DFT results

r2SCAN predicts that AgO₆SbW (#163) (absolute temperature 300 K) has a median velocity of phonons carrying heat along the best-conducting direction of 1.9 km/s and a median heat-carrier lifetime in the most thermally conductive direction of 5.3 ps.
r2SCAN predicts that Ba₄Ir₂O₁₂Zr (#166) (remark: the magnetic order is undecided) has a maximum on-site magnetic moment of 0.99 Bohr magnetons and a magnetisation μ_0M of 0.00 T.
r2SCAN predicts that PdRh₃Sn₄Sr₂ (#115) has a Sr 4d contribution to N(E_F) in states per eV per Sr atom of 0.52, a Rh 4d contribution to N(E_F) in states per eV per Rh atom of 0.78, a Pd 4d contribution to N(E_F) in states per eV per Pd atom of 0.34, a Sn 5s contribution to N(E_F) in states per eV per Sn atom of 0.067 and a Sn 5p contribution to N(E_F) in states per eV per Sn atom of 0.55.
LDA predicts that NiP₁₅Zn₈ (#1) has a calculated energy separation between the highest filled and lowest empty states of 0.000 eV.
r2SCAN+rVV10 gives Nb₂O₅(100) with a CuZn(110) overlayer (remark: this method failed a lab check: a work of adhesion's change between two substrates) a W_sep of 0.65 J/m2, an adhesion energy W_ad (capped at twice the metal's surface energy) of 0.65 J/m2 and a contact angle of 127 deg.
r2SCAN gives La₃Pt₂Zn₉ (#71) a Bader partial charge averaged over La sites of 1.43 e, a Bader partial charge averaged over Pt sites of -1.25 e and a Bader partial charge averaged over Zn sites of -0.20 e.
r2SCAN+U predicts that O₅VY₂ (#15) has a bulk modulus B of 96 GPa.
r2SCAN predicts that In3GaAs4 (P3m1) has a mass per unit volume of 5.471 g cm⁻³, an average nearest-neighbor distance ⟨d_NN⟩ of 2.572 Å, a lattice parameter a of 4.232 Å, a lattice constant c of 13.97 Å and an average distance from the As site to its 4 nearest neighbors of 2.602 Å.
r2SCAN + spin-orbit coupling predicts that electrons in TiTa(PO4)3 (R3c) (remark: The electrons are so heavy that they may hop rather than move in bands, which the calculation assumes) has a S (300 K, doping 1e+18 cm⁻³) of -760 uV/K, a S (300 K, doping 1e+19 cm⁻³) of -562 uV/K, a S (300 K, doping 1e+20 cm⁻³) of -363 uV/K and a S (300 K, doping 1e+21 cm⁻³) of -161 uV/K.
r2SCAN gives Np₂O₂Se (#164) a magnetization M of 0.00 μB/atom.
HSE06 gives C₃H₅N₁₃O₂ (#15) a calculated direct gap E_g^dir of 4.58 eV and a calculated band gap including spin-orbit coupling of 4.58 eV.
r2SCAN gives Al₃Mg (#194) a CIE L* of 96, a color coordinate a* of 0.00, a b* of 0.00 and a CIELAB chroma of 0.00.
r2SCAN+U predicts that Ca₂CuO₈P₂ (#2) has a heat of formation of -2.76 eV/atom.
PBEsol gives BaAgAsO4 (P-42c) a m_e* of 0.47 m_e.
HSE06 gives Mg2B2O5 (P-1) a calculated E_gap of 7.17 eV.
r2SCAN+rVV10 gives AuSnSe4 (C2/m) a width of the hyperbolic frequency range of 0.64 eV and an average interband dielectric loss factor ε″ over the 800–2500 nm band of 18.
r2SCAN predicts that Cu₄La₃Pd₂ (#12) has an average volume per atom of 21.3 Å3/atom.
r2SCAN+U gives NaAgCu2O4 (C2/m) a modulus of rigidity of 26 GPa and an elastic modulus (E) of 68 GPa.
r2SCAN gives IrLa₄O₇ (#12) a heat of formation of -3.15 eV/atom.
r2SCAN gives O₁₄STe₄Yb₂ (#2) a V_zz at the S nucleus of -1.34 ×10²¹ V/m², a (V_xx − V_yy)/V_zz at the S site of 0.46, a S quadrupolar coupling magnitude of 2.25 MHz and a frequency of the uppermost S NQR line of 1.16 MHz.
r2SCAN predicts that AsB₃O₆ (#5) has a ratio of bulk modulus to shear modulus of 1.49, a longitudinal speed of sound of 5.93 km/s, a shear sound velocity of 3.53 km/s, a mean sound velocity v_m of 3.91 km/s, a Debye characteristic temperature of 527 K and a κ_ph,min of 1.5 W/(m K).
r2SCAN+U gives Be₃Ge₃Mn₄O₁₂S (#218) a 1D u_rms(Be) at 0 K of 0.059 Å, a 1D u_rms(Mn) at 0 K of 0.045 Å, a 1D u_rms(Ge) at 0 K of 0.036 Å, a 1D u_rms(O) at 0 K of 0.057 Å and a 1D u_rms(S) at 0 K of 0.052 Å.
r2SCAN predicts that Ca₄Rh₇Sn₆ (#229) has an ε_2 at 0.5 eV excluding the intraband (Drude) term of 61, an ε_2 at 0.75 eV excluding the intraband (Drude) term of 67, an ε_2 at 1 eV excluding the intraband (Drude) term of 33, an ε_2 at 1.25 eV excluding the intraband (Drude) term of 26, an ε_2 at 1.5 eV excluding the intraband (Drude) term of 26 and an ε_2 at 2 eV excluding the intraband (Drude) term of 20.
r2SCAN gives InNiTm (#189) a bulk modulus B of 99 GPa.